DFT results

| Compound | Symmetry | Method | Result |
|---|---|---|---|
| CdSiAs2 | P-4m2 | r²SCAN+rVV10 | cell volume V (Z = 1) 94.96 Å³ |
| tetragonal YV$_{2}$Ge$_{2}$ (yttrium vanadium germanide) | I4/mmm, tetragonal | HSE06 | cell volume V 170.9 Å³; number of formula units Z 2 |
| monoclinic K$_{2}$ScSbTe$_{4}$ | P2/m, monoclinic | GGA-PBEsol | cell volume V (Z = 1) 265.2 Å³; volume per atom 33.15 Å³ |
| orthorhombic Dy$_{4}$GaSbS$_{9}$ | Aea2, orthorhombic | LAK | cell volume V (120 atoms) 2742 Å³ |
| Sr2Ag5Cd5 | Pmmm | r²SCAN | cell volume V 278.5 Å³; number of formula units Z 1 |
| tetragonal PbSnTe$_{2}$ (lead tin telluride) | P4/mmm, tetragonal | PET-MAD-S 1.6 (machine-learned potential) | cell volume V 135.5 Å³; number of atoms in the cell 4; volume per atom 33.88 Å³ |
| orthorhombic SiGe$_{7}$ | Pmm2, orthorhombic | GFN1-xTB (tight binding) | cell volume V 384.2 Å³; number of formula units Z 2; volume per atom 24.01 Å³ |
| cubic Pd-Cd compound PdCd$_{3}$ | Pm-3m, cubic | GGA-PBEsol | cell volume V 72.27 Å³; number of formula units Z 1; volume per atom 18.07 Å³ |
| rhombohedral TlPdSe$_{2}$ (thallium palladium selenide) | R-3m, rhombohedral | HSE06 | cell volume V (hexagonal axes) 2139 Å³; number of formula units Z 18 |
| hexagonal Zr$_{5}$Sb$_{3}$ (zirconium antimonide) | P6$_{3}$/mcm, hexagonal | r²SCAN | cell volume V 361.3 Å³; number of atoms in the cell 16 |
| tetragonal Zr$_{4}$ZnP (zirconium zinc phosphide) | P4/mcc, tetragonal | r²SCAN | cell volume V (12 atoms) 231.1 Å³; volume per atom 19.26 Å³ |
| C12H11Cl3CoN6 | P-1 | r²SCAN+rVV10 | cell volume V 760.4 Å³; number of formula units Z 2 |
| monoclinic TaZrSe$_{4}$ (tantalum zirconium selenide) | P2/m, monoclinic | PBE+D3(BJ) | cell volume V 134.1 Å³; number of formula units Z 1; volume per atom 22.35 Å³ |
| thenardite (Na2SO4) | Fddd | PBE+D3 | cell volume V (Z = 8) 706.7 Å³ |
| Sb2N4SeS3 | Cm | r²SCAN+D3(BJ) | cell volume V (20 atoms) 469.7 Å³ |
| LiAc2TaO6 | P21/m | r²SCAN | cell volume V (Z = 2) 281.8 Å³ |
| RhPb15K8Cs8Cl48 | P-1, no. 2 | r²SCAN+rVV10 | cell volume V 2567 Å³; number of formula units Z 1 |
| cubic Hf-Ag-Cu-In compound HfAgCuIn | F-43m, cubic | r²SCAN | cell volume V 281.2 Å³; number of atoms in the cell 16 |
| SnPbGe2 | P-4m2 | RPBE | cell volume V 130.2 Å³; number of formula units Z 1 |
| C9H13Cl2NO2 | P21 | r²SCAN+rVV10 | cell volume V (Z = 2) 506.0 Å³ |
| Ge2SiO6 | C2/m | r²SCAN+rVV10 | cell volume V (36 atoms) 365.4 Å³ |
| cubic ZrPtGe (zirconium platinum germanide) | F-43m, cubic | LDA | cell volume V (12 atoms) 225.7 Å³ |
| monoclinic GaNbO$_{4}$ (gallium niobium oxide) | C2/m, monoclinic | HSE06 | cell volume V 297.1 Å³; number of formula units Z 4 |
| monoclinic Ag$_{3}$In$_{2}$GaO$_{6}$ (silver indium gallium oxide) | C2/m, monoclinic | GGA-PBEsol | cell volume V 327.9 Å³; number of formula units Z 2 |
| BaBi4CaIn2 | Imma | PET-OMAD-S (machine-learned potential) | cell volume V 978.0 Å³; number of formula units Z 4; volume per atom 30.56 Å³ |
| tetragonal La$_{3}$Zr$_{2}$N$_{6}$ (lanthanum zirconium nitride) | I4/mmm, tetragonal | r²SCAN | cell volume V (22 atoms) 357.9 Å³ |
| K2YNpSe4 | P2/m | r²SCAN+rVV10 | cell volume V (8 atoms) 235.5 Å³; volume per atom 29.44 Å³ |
| tetragonal Hf-Ga-Al compound HfGaAl$_{2}$ | I4/mmm, tetragonal | r²SCAN | cell volume V (Z = 2) 136.0 Å³ |
| rhombohedral Zr$_{3}$TaC$_{3}$N | R3m, rhombohedral | r²SCAN | cell volume V (hexagonal axes, Z = 3) 294.7 Å³ |
| hexagonal Ce-Ga compound CeGa$_{2}$ | P6/mmm, hexagonal | r²SCAN | cell volume V (Z = 1) 67.92 Å³; volume per atom 22.64 Å³ |
| tetragonal BaS$_{2}$ (barium sulfide) | I4/mcm, tetragonal | r²SCAN+rVV10 | cell volume V (12 atoms) 327.1 Å³ |
| monoclinic ordered MoS$_{1.5}$Se$_{0.5}$ | P2$_{1}$/m, monoclinic | PBE+D3(BJ) | cell volume V 214.9 Å³; number of atoms in the cell 12 |